{"formula": "Y2.5Hf2.5Ge4", "sg": "Pnma, no. 62", "case": "chemically disordered alloy", "xc": "r2SCAN", "heat of mixing [meV per atom]": 82.4, "interaction parameter Ω [eV per shared site]": 0.593, "ρ_calc [g cm⁻³]": 8.33, "unit-cell volume increase over the Vegard value [%]": -0.5}
{"formula": "Ba0.214Sr1.786In2O5", "sg": "Ima2", "case": "random alloy", "xc": "r2SCAN", "heat of mixing [meV per atom]": 1.1, "interaction parameter Ω [eV per shared site]": 0.052, "ρ_calc [g cm⁻³]": 5.80, "unit-cell volume increase over the Vegard value [%]": 0.0}
{"formula": "ScP0.5V0.5O4", "sg": "I4_1/amd, no. 141", "case": "chemically disordered alloy", "xc": "r2SCAN", "heat of mixing [meV per atom]": 4.3, "interaction parameter Ω [eV per shared site]": 0.104, "ρ_calc [g cm⁻³]": 3.74, "unit-cell volume increase over the Vegard value [%]": 0.0}
{"formula": "Ge0.257Pb0.743Te", "sg": "Fm-3m, no. 225", "case": "chemically disordered alloy", "xc": "r2SCAN+rVV10", "remark": "The cell didn't keep the structure that is given, since the atoms of one kind of site moved 0.10 Å together, so its values are those of a distorted form", "heat of mixing [meV per atom]": 20.2, "interaction parameter Ω [eV per shared site]": 0.212, "ρ_calc [g cm⁻³]": 7.62, "unit-cell volume increase over the Vegard value [%]": 2.2}